Simulation summary

At the r²SCAN+rVV10 level, GdO(IO3) (Pca21) shows a mean Gd Bader volume of 14.6 Å^3, a mean I Bader volume of 14.9 Å^3 and a mean O Bader volume of 13.9 Å^3.
At the DFT-r2SCAN level, WPd2Ag (P4/mmm) shows a W–Pd nearest-neighbor distance of 2.73 angstrom and a nearest-neighbour Ag–Ag distance of 2.79 angstrom.
According to DFT-r2SCAN, monoclinic ZrMo<sub>5</sub> (C2/m) has a ħω_p (intraband, unscreened) of 6.59 eV, a minimum unscreened plasma energy over polarizations of 5.82 eV, a lowest plasmon frequency of 11.11 eV, a localized surface plasmon resonance quality factor −ε<sub>1</sub>/ε<sub>2</sub> at 633 nm of 0.06, a solar absorptance at zero transmittance of 33 % and a luminous transmittance of a 10 nm thick film of 14 %.
According to r²SCAN+rVV10, Cu2Sb2S5 (C2/m) has a C<sub>abs</sub>/V of a small sphere in water (400–700 nm) of 10 μm²/μm³ and a C<sub>abs</sub>/V of a small sphere in water (700–1350 nm) of 8.8 μm²/μm³.
At the r²SCAN+rVV10 level, tetragonal Ag<sub>2</sub>CdSiTe<sub>4</sub> (I-42m) shows a constant-volume specific heat (Cv, 298 K) of 0.220 kJ/(kg K).
At the r²SCAN+rVV10 level, hexagonal La<sub>3</sub>ZnGaSe<sub>7</sub> (P6<sub>3</sub>) shows a distance to the convex hull of 0.0 meV per atom, a cohesive energy of 4.79 eV atom⁻¹ and a mass density of 5.90 g/cm^3.
At the DFT-r2SCAN level, tetragonal Ba<sub>2</sub>Mg<sub>3</sub>InGe<sub>4</sub> (P-4m2) shows a 11 component of the elastic stiffness tensor in Voigt notation of 83.4 GPa, a 12 component of the elastic stiffness tensor in Voigt notation of 32.8 GPa, a 13 component of the elastic stiffness tensor in Voigt notation of 25.7 GPa, a 33 component of the elastic stiffness tensor in Voigt notation of 94.8 GPa, a 44 component of the elastic stiffness tensor in Voigt notation of 33.4 GPa and a 66 component of the elastic stiffness tensor in Voigt notation of 24.8 GPa.
At the DFT-PBEsol level, La2SeSPo (Cm) shows a mass density of 6.367 g/cm^3, a mean nearest-neighbour distance of 2.984 angstrom, a mean nearest-neighbour (NN) distance of sulfur for a coordination number of 4 of 2.879 angstrom and a mean nearest-neighbour (NN) distance of selenium for a coordination number of 4 of 2.880 angstrom.
According to DFT-r2SCAN, HoB12 (Fm-3m) has a PDOS(E<sub>F</sub>) of holmium 5d orbitals per eV per atom of Ho of 0.21 and a PDOS(E<sub>F</sub>) of boron 2p orbitals per eV per atom of B of 0.058.
According to Meep, on r²SCAN, monoclinic Tb<sub>5</sub>Ru<sub>2</sub>O<sub>12</sub> (C2/m) (gap: own, wavelength: 193, period: 100, width: 30, height: 150) has a wire grid polariser extinction ratio (ER) at 193 nm of 30.2 dB and a TM transmittance of the wire grid at 193 nm of 26 %.
At the DFT-r2SCAN level, tetragonal MnPd<sub>3</sub> (I4/mmm) shows a shear elastic modulus of 53.1 GPa, a Young's modulus (Y) of 143 GPa, a ν of 0.35, a mass density of 10.4 g/cm^3, an inverse volume compressibility of 159 GPa and an A<sub>U</sub> of 1.6.
At the DFT-r2SCAN level, tetragonal RaZnAm<sub>2</sub>S<sub>5</sub> (I4/mcm) shows a band center ε_3p − E<sub>F</sub> of occupied S states of -2.42 eV.
According to DFT-r2SCAN, orthorhombic SrPtO<sub>3</sub> (Cmcm) has an average self-force constant of Sr of 148 N/m, an average self-force constant of Pt of 590 N/m and an average self-force constant of O of 213 N/m.
According to DFT-r2SCAN, monoclinic Mg<sub>3</sub>Pd<sub>2</sub>In<sub>4</sub> (C2/m) has a PDOS(E<sub>F</sub>) of palladium 4d orbitals per eV per atom of Pd of 0.14, a PDOS(E<sub>F</sub>) of indium 5s orbitals per eV per atom of In of 0.072 and a PDOS(E<sub>F</sub>) of indium 5p orbitals per eV per atom of In of 0.48.
According to r²SCAN + spin-orbit coupling, conduction-band electrons in triclinic Sc<sub>11</sub>Nb<sub>3</sub>O<sub>24</sub> (P1) (remark: The electrons are so heavy that they may hop rather than move in bands, which the calculation assumes) has a maximum power factor divided by relaxation time at 300 K of 3.0 ×10¹⁰ W/(m K² s), a maximum power factor divided by relaxation time at 600 K of 2.7 ×10¹⁰ W/(m K² s) and a maximum power factor divided by relaxation time at 900 K of 2.2 ×10¹⁰ W/(m K² s).
According to r²SCAN+rVV10, monoclinic Ba<sub>5</sub>SnTe<sub>6</sub> (C2/m) has a Sn–Te nearest-neighbor distance of 3.33 angstrom and a Ba–Te nearest-neighbor distance of 3.45 angstrom.